Computed values

HSE06 gives Mg on Zn's site next to a vacancy of Zn in InGaZnO4 (space group P2/m) (an ordered alloy) (remark: the host may rearrange around Mg_Zn–v_Zn(0); the host may rearrange around v_Zn(0)) a binding energy (positive if they attract) (between neutral defects) of 0.06 eV.

PBE0 predicts that C on O's site next to interstitial F in monoclinic HfO2 (space group P21/c) (remark: C_O–F_i can rearrange into a lower defect; F_i can rearrange into a lower defect) has a binding energy (positive if they attract) (C_O(+1) + F_i(-1) → C_O–F_i(0)) of 1.84 eV and a binding energy (positive if they attract) (C_O(-2) + F_i(-1) → C_O–F_i(-3)) of -0.17 eV.

PBE0 gives a defect pair of a Sc dopant on a Hf site and an Y dopant on a Hf site in HfZrO4 (space group Pc, no. 7) (alloy with ordered site occupancy) (remark: the host may rearrange around Sc_Hf–Y_Hf(+1); the host may rearrange around Sc_Hf(+1)) a binding energy (positive if they attract) (Sc_Hf(+1) + Y_Hf(0) → Sc_Hf–Y_Hf(+1)) of 0.66 eV.